| Compound | Symmetry | System | Method | Remark | Result |
|---|---|---|---|---|---|
| RhIn2 | P4/mmm | - | WC | - | formation energy -0.28 eV/atom |
| La5GaTe4 | I4/m | - | r2SCAN+rVV10 | - | average Bader volume per La atom 25.0 Å^3; average Bader volume per Ga atom 38.9 Å^3; average Bader volume per Te atom 42.5 Å^3 |
| HfZr5C5 | P-1 | neutral C vacancy (site 2 of 3), 33-atom cell | r2SCAN+SOC | - | density of states N(E) averaged over approximately EF ± 0.4 eV 0.309 states/eV per atom |
| Mg6Cu7 | R-3m | - | r2SCAN | - | bare Drude plasma energy 6.30 eV; minimum unscreened plasma energy over polarizations 5.66 eV; lowest plasmon energy ħω_pl 11.43 eV; plasmonic figure of merit −ε′/ε″ at 633 nm 1.5; solar absorptance of an opaque sample 20 %; visible light transmission (VLT) through a 10 nm film 28 % |
| Ti2CoPd2Si4 | P-3m1 | - | MACE-MPA-0 (machine-learned potential) | - | formation energy -0.45 eV/atom |
| Ba4Zr3O10 | I4/mmm | - | r2SCAN | - | √⟨u²⟩ per Cartesian component for Ba at 298 K 0.086 Å; √⟨u²⟩ per Cartesian component for Zr at 298 K 0.057 Å; √⟨u²⟩ per Cartesian component for O at 298 K 0.105 Å |
| NaErS2 | R-3m | P at the S position (PS) | HSE06 | further charges may be stable; 4f levels left out | transition level (2+/0) above Ev 0.67 eV; transition level (2+/0) below Ec 2.59 eV; acceptor level (0/1−) above Ev 1.22 eV; acceptor level (0/1−) below Ec 2.03 eV |
| Mg3Rh2PtIn3 | P-62m | - | r2SCAN | - | K0 105 GPa |
| Mo2SiSe4S2 | Pc | interstitial H atom (H_{i}) | the study of a defect (r2SCAN+rVV10, against HSE06's band edges) | - | formation energy of the defect with the Fermi level at mid-gap, under growth conditions that favour it 1.83 eV |
| Mo2IrAg2Pt3 | Pmm2 | -3% uniaxial deformation along [001], cell otherwise fixed | HSE06 | - | theoretical bandgap energy 0.00 eV |
| BiGaO3 | R3c | 300 K | r2SCAN | - | wavenumber below which vibrational modes carry 50% of the heat current 45 cm⁻¹; wavenumber below which vibrational modes carry 90% of the heat current 182 cm⁻¹ |
| CaLu2S4 | Pnma | - | r2SCAN | without LO-TO splitting | maximum zone-center phonon frequency (no LO-TO splitting) 331 cm⁻¹ |
| ZrO2(100) [P42/nmc] with a Ni2Ge(001) [Pnma] overlayer | - | - | r2SCAN+rVV10 | this method failed a lab check: work of separation | work of separation W_sep 1.59 J/m2 |
| Mg2MnRuN4 | P-1 | - | r2SCAN | - | mass density 5.76 g cm⁻³; energy above the convex hull of competing phases 52 meV/atom; E_coh per atom 4.58 eV/atom; electronic density of states at the Fermi level N(EF) 0.11 per eV per atom |
| BiMg2O2(AsO4) | Cmcm | - | r2SCAN | - | mass density 5.46 g cm⁻³; energy above the convex hull of competing phases 13 meV/atom; E_coh per atom 4.62 eV/atom |
| K2GeH6 | Fm-3m | in the K2SiH6 lattice | LDA | - | lowest optical phonon frequency at Γ (imaginary shown as negative) 151.7 cm⁻¹ |
| HfFeH3 | Cmcm | - | r2SCAN | - | separation of the two highest valence bands in the VBM spin channel 0.08 eV |
| CaAl2F8 | C2/c | - | r2SCAN | - | atomic volume 12.3 Å³ per atom |
| MgMn2S4 | Imma | - | r2SCAN shifted to the HSE06 gap | - | long-wavelength index of refraction 2.99; optical permittivity ε_opt 8.93; n at 589 nm 3.65; static electronic birefringence 0.339; birefringence at a wavelength of 589 nm 1.070; direct absorption onset at α = 1 μm⁻¹ 1.14 eV |
| D03 TaW3 | - | - | PBEsol + SOC | - | bulk resistivity at room temperature 4.8 micro-ohm cm |
| Hf4Nb2Ga3C3 | C2/c | - | r2SCAN | - | mean Bader charge on hafnium atoms 1.67 e; mean Bader charge on niobium atoms 1.27 e; mean Bader charge on gallium atoms -0.97 e; mean Bader charge on carbon atoms -2.11 e |
| Ti4P3/3C-SiC(001) metal-semiconductor junction | - | - | r2SCAN with HSE06 band edges | this method failed its lab check | ΦBn 0.06 eV; ΦBp 2.16 eV |
| NpI4Cl | I4/m | - | r2SCAN+rVV10 | - | hull distance 157 meV/atom; E_coh per atom 3.03 eV/atom; mass density 5.28 g cm⁻³; E_form (SOC) -1.044 eV/atom |
| LiMn2Si4B24 | P1 | - | r2SCAN | - | mass density 2.87 g cm⁻³; energy above the convex hull of competing phases 62 meV/atom; E_coh per atom 5.74 eV/atom |